{"compound": "amorphous P₁₅Se₅₅Te₃₀", "method": "r2SCAN+rVV10", "remark": "a learned potential made the glass", "dens. [g cm⁻³]": 4.549, "Young's modulus of elasticity [GPa]": 16.295, "mean coordination number": 2.270, "bond length (mean) [Å]": 2.475, "energy of formation [eV/atom]": 0.066}
{"compound": "NbPt₃", "space_group": "No. 139", "method": "r2SCAN meta-GGA", "crystallographic density Dx [g cm⁻³]": 18.01, "atomisation energy per atom [eV/atom]": 6.58, "N(EF) [per eV per atom]": 0.487}
{"compound": "K₂NaCuGeSi₃", "space_group": "No. 31", "method": "r2SCAN meta-GGA", "crystallographic density Dx [g cm⁻³]": 2.49, "energy relative to competing phases [meV per atom]": 44, "atomisation energy per atom [eV/atom]": 3.18}
{"compound": "GdZn2", "space_group": "Fd-3m", "method": "r2SCAN meta-GGA", "crystallographic density Dx [g cm⁻³]": 8.35, "energy relative to competing phases [meV per atom]": 57, "atomisation energy per atom [eV/atom]": 2.67, "N(EF) [per eV per atom]": 0.59}
{"compound": "CdZnSiO₄", "space_group": "No. 62", "method": "r2SCAN meta-GGA", "crystallographic density Dx [g cm⁻³]": 5.37, "energy relative to competing phases [meV per atom]": 26, "atomisation energy per atom [eV/atom]": 4.80}
{"compound": "Nb₄C₃Cl₂", "space_group": "No. 164", "method": "r2SCAN+rVV10", "crystallographic density Dx [g cm⁻³]": 6.28, "energy relative to competing phases [meV per atom]": 33, "atomisation energy per atom [eV/atom]": 6.81, "N(EF) [per eV per atom]": 0.28}
{"compound": "DyFe₄Al₈", "space_group": "No. 139", "method": "r2SCAN meta-GGA", "crystallographic density Dx [g cm⁻³]": 5.29, "energy relative to competing phases [meV per atom]": -28, "N(EF) [per eV per atom]": 0.47}
{"compound": "Ag₂CdSnSe₂S₂", "space_group": "No. 6", "method": "r2SCAN+rVV10", "crystallographic density Dx [g cm⁻³]": 6.07, "energy relative to competing phases [meV per atom]": 52, "atomisation energy per atom [eV/atom]": 3.21}
{"compound": "In₂CrTe₆", "space_group": "No. 1", "method": "r2SCAN+rVV10", "crystallographic density Dx [g cm⁻³]": 6.06, "energy relative to competing phases [meV per atom]": 46, "atomisation energy per atom [eV/atom]": 2.99}
{"compound": "half-Heusler TiPtGe", "space_group": "No. 216", "method": "r2SCAN meta-GGA", "crystallographic density Dx [g cm⁻³]": 9.97, "energy relative to competing phases [meV per atom]": -235, "atomisation energy per atom [eV/atom]": 5.71}
{"compound": "Ba4Nb2O9", "space_group": "P-62m", "method": "r2SCAN meta-GGA", "crystallographic density Dx [g cm⁻³]": 5.61, "atomisation energy per atom [eV/atom]": 6.24}
{"compound": "W3MnCo4B4", "space_group": "Pm", "method": "r2SCAN meta-GGA", "crystallographic density Dx [g cm⁻³]": 12.40, "energy relative to competing phases [meV per atom]": 52, "atomisation energy per atom [eV/atom]": 6.22, "N(EF) [per eV per atom]": 0.45}
{"compound": "Sr₂GaNbO₆", "space_group": "No. 87", "method": "r2SCAN+U", "crystallographic density Dx [g cm⁻³]": 5.87, "energy relative to competing phases [meV per atom]": -28}
{"compound": "Co₂Be", "space_group": "No. 140", "method": "r2SCAN meta-GGA", "crystallographic density Dx [g cm⁻³]": 7.44, "energy relative to competing phases [meV per atom]": 49, "atomisation energy per atom [eV/atom]": 4.49, "N(EF) [per eV per atom]": 0.72}
{"compound": "amorphous Al64La18Y18 oxide", "method": "r2SCAN+rVV10", "remark": "a learned potential made the glass", "dens. [g cm⁻³]": 4.268, "Young's modulus of elasticity [GPa]": 121.434, "mean number of nearest neighbours around a cation": 5.229, "bond length (mean) [Å]": 2.076, "energy of formation [eV/atom]": -3.453}
{"compound": "TiMoN", "space_group": "P4/nmm", "method": "r2SCAN meta-GGA", "crystallographic density Dx [g cm⁻³]": 7.410, "average nearest-neighbor distance ⟨dNN⟩ [Å]": 2.074, "lattice parameter a [Å]": 3.053, "cell parameter along the c axis [Å]": 7.590, "mean Ti-site bond distance (CN = 5) [Å]": 2.140}
{"compound": "B₁₄Fe₇₆Zr₁₀ glass", "method": "r2SCAN meta-GGA", "remark": "a learned potential made the glass", "dens. [g cm⁻³]": 7.327, "energy of formation [eV/atom]": 0.023}
{"compound": "Li₂Zr₂Rh₂TlBi", "space_group": "No. 122", "method": "r2SCAN meta-GGA", "crystallographic density Dx [g cm⁻³]": 9.77, "energy relative to competing phases [meV per atom]": 110, "atomisation energy per atom [eV/atom]": 4.29}
{"compound": "Tb₄Zr₂N₅", "space_group": "No. 156", "method": "r2SCAN meta-GGA", "crystallographic density Dx [g cm⁻³]": 8.79, "energy relative to competing phases [meV per atom]": 42, "N(EF) [per eV per atom]": 0.24}
{"compound": "Ti₂Au₂C", "space_group": "No. 164", "method": "r2SCAN meta-GGA", "crystallographic density Dx [g cm⁻³]": 11.32, "energy relative to competing phases [meV per atom]": 42, "atomisation energy per atom [eV/atom]": 5.41, "N(EF) [per eV per atom]": 0.43}
{"compound": "K2GaH5", "space_group": "P4/mmm", "method": "HSE06 hybrid DFT", "crystallographic density Dx [g cm⁻³]": 2.039, "lattice parameter a [Å]": 5.813, "cell parameter along the c axis [Å]": 3.686}
{"compound": "C₄H₆N₂Se₂Ge", "space_group": "No. 59", "method": "HSE06+D3", "crystallographic density Dx [g cm⁻³]": 2.289, "average nearest-neighbor distance ⟨dNN⟩ [Å]": 1.249, "lattice parameter a [Å]": 7.869, "unit-cell parameter b [Å]": 10.38, "cell parameter along the c axis [Å]": 5.554, "mean radius of the first coordination shell around the selenium site [Å]": 1.733}
{"compound": "amorphous Fe68B26Zr6", "method": "r2SCAN meta-GGA", "remark": "a learned potential made the glass", "mass density ρm [g cm⁻³]": 7.15}
{"compound": "Ti2SiN4", "space_group": "P-4m2", "method": "r2SCAN meta-GGA", "crystallographic density Dx [g cm⁻³]": 4.26, "energy relative to competing phases [meV per atom]": 130, "atomisation energy per atom [eV/atom]": 6.18, "N(EF) [per eV per atom]": 0.20}